Simulation summary

* CaMnF6 (space group R-3): r²SCAN+U nearest-neighbour Mn–F distance 1.81 angstrom, nearest-neighbour Ca–F distance 2.26 angstrom
* MgAgSn2 (space group P4/mmm): r2SCAN meta-GGA mean Bader effective charge Q_B of Mg 1.54 e, mean Bader effective charge Q_B of Ag -0.42 e, mean Bader effective charge Q_B of Sn -0.56 e
* La3Pd2Si2N3 (space group I4/mmm): PET-OMAD-S (machine-learned potential) lowest optical-branch frequency at the BZ center (negative for an imaginary mode) -75.05 cm⁻¹
* TiNbGeC (space group P-3m1): DFT (PBEsol) bulk resistivity at room temperature 17.9 μΩ-cm
* Al4TiO8 (space group C2/m): r2SCAN meta-GGA K_0 186 GPa
* Cd2PCl2 (space group C2/m): MACE-MPA-0 (machine-learned potential) (remark: doubtful: it relaxed to a cell whose proportions differ from the given one's by over 8%; without LO-TO splitting) top zone-centre optical mode 424 cm⁻¹
* K2PtTe3O12 (space group R-3m): r2SCAN meta-GGA elastic modulus c11 257 GPa, elastic modulus c12 67.8 GPa, elastic modulus c13 60.5 GPa, elastic modulus c33 175 GPa, elastic modulus c44 82.3 GPa, elastic modulus c14 15.4 GPa
* Ca3Cu2 (space group P4/mbm): r2SCAN meta-GGA ΔH_f -0.05 eV/atom
* C2HgN2 (space group I-42d): HSE06+D3 calculated VBM–CBM gap 6.26 eV
* Zn3S2Se (space group R3m), +1.5% equibiaxial strain in (0001): DFT (PBEsol) total energy per atom referenced to zero strain 3.269 meV atom⁻¹, direction-averaged in-plane stress σ_ip (positive for tension) 2.125 GPa
* BaCu2HfS4 (space group I222): r2SCAN meta-GGA V/N 24.1 Å^3/atom
* In4Se5S (space group C2/m): r²SCAN+rVV10 sulfur electric field gradient (V_zz) -2.63 ×10²¹ V/m², quadrupole asymmetry parameter for sulfur 0.16, magnitude of e²qQ/h at the S site 4.41 MHz, position of the highest-frequency peak in the sulfur NQR spectrum 2.21 MHz
* Nb2CS MAX phase (space group P63/mmc): r2SCAN meta-GGA elastic modulus c11 299 GPa, elastic modulus c12 108 GPa, elastic modulus c13 160 GPa, elastic modulus c33 330 GPa, elastic modulus c44 119 GPa
* Y2TeS (space group P6_3/mmc), Te_i^×, supercell of 32 atoms: HSE06 hybrid DFT N(E) within ~0.4 eV of E_F 0.261 states/eV per atom
* Sn3PS4F3 (space group R3): r2SCAN meta-GGA elastic modulus c11 12.1 GPa, elastic modulus c12 6.5 GPa, elastic modulus c13 6.3 GPa, elastic modulus c33 37.2 GPa, elastic modulus c44 8.6 GPa, elastic modulus c14 -1.0 GPa
* YGa3 (space group Pm-3m), (1 1 1) facet: r2SCAN meta-GGA vacuum work function 3.99 eV
* Bi2Ta6O19 (space group P6_3/mcm): r2SCAN meta-GGA magnitude of e²qQ/h at the Ta site 2008 MHz, position of the highest-frequency peak in the tantalum NQR spectrum 425 MHz
* MnFeAl4 (space group Cmmm), (010) surface: r2SCAN meta-GGA surface energy γ 1.51 J m⁻²
* Zr4NiSi (space group I422): r2SCAN meta-GGA plasma frequency ω_p 2.93 eV, root-mean-square Fermi velocity 2.58 ×10⁵ m/s, bulk resistivity × electron mean free path 15.8 ×10⁻¹⁶ Ω m², min. plasma freq. 2.74 eV, maximum plasma frequency 3.28 eV, ρλ along the most favorable axis 14.0 ×10⁻¹⁶ Ω m²
* ZrPtSe3Te (space group Cm), under 1.5 GPa pressure: HSE06 hybrid DFT N(E) within ~0.2 eV of E_F 0.097 states/eV per atom
* Rb2NaHoF6 (space group I4/m), Mg on Na's site: DD-RSH-CAM (remark: further charges may be stable; 4f levels left out) E(+1/-1) - E_VBM 12.03 eV, E_CBM - E(+1/-1) 1.18 eV
* Ra2PtScO6 (space group Fm-3m): r2SCAN meta-GGA saturation magnetization 0.083 T, spin polarization at E_F -99 %
* c-Zr3N4 (space group I-43d), +1% equibiaxial strain in (110): HSE06 hybrid DFT (remark: without LO-TO splitting) top zone-centre optical mode 684 cm⁻¹
* MgHgCd2S4 (space group I-42m): HSE06 hybrid DFT calculated VBM–CBM gap 2.21 eV